Simulation summary

According to rev-vdW-DF2, TaSi₄C₂Ge₃ [R3m, no. 160] has a volume of the unit cell (hexagonal axes) of 483.6 Å³ and a number of atoms in the cell of 30. At the rSCAN level, VMo [Pm3̄m, no. 221] shows a volume of the unit cell (2 atoms) of 28.56 Å³. According to r²SCAN+rVV10, ordered In₀.₂₅Ga₀.₂₅Al₀.₅P₀.₅As₀.₅ [Cm, no. 8] has a volume of the unit cell of 363.0 Å³ and a number of atoms in the cell of 16. At the HSE06 level, NiMnF₄ [P4̄2₁m, no. 113] shows a volume of the unit cell of 146.5 Å³ and a number of atoms in the cell of 12. At the PET-OMat-S (machine-learned potential) level, ordered Mo₀.₅W₂.₅Si [P4̄m2, no. 115] shows a volume of the unit cell of 120.7 Å³ and a number of atoms in the cell of 8. According to r2SCAN, Ni₃Ag₂Al [C2/m, no. 12] has a volume of the unit cell of 156.8 Å³ and a number of formula units Z of 2. At the r2SCAN level, Gd₃NiPdAgIn₃ [P6̄, no. 174] shows a volume of the unit cell (9 atoms) of 198.5 Å³. At the SCAN level, paratellurite (TeO₂) shows a volume of the unit cell (12 atoms) of 178.2 Å³. At the r2SCAN level, Sc₂In(AsO₄)₃ [Imma, no. 74] shows a volume of the unit cell of 843.1 Å³ and a number of formula units Z of 4. According to HISS, TiRuFeGe [F4̄3m, no. 216] has a volume of the unit cell (16 atoms) of 202.2 Å³ and a volume per atom of 12.64 Å³. According to r2SCAN, TaPb₂ [Fddd, no. 70] has a volume of the unit cell (48 atoms) of 1163 Å³. At the PBEsol level, ordered Cs₀.₅Rb₀.₅ICl₆ [R3̄m, no. 166] shows a volume of the unit cell (hexagonal axes, 48 atoms) of 1486 Å³ and a volume per atom of 30.96 Å³.